[PBEsol] body-centered cubic V, (001) biaxial strain, ε = +0.5% (remark: doubtful): bulk resistivity at room temperature = 24.2 μΩ cm; vs observed: unstrained V (Im-3m): resistivity = 20 μΩ cm (293 K)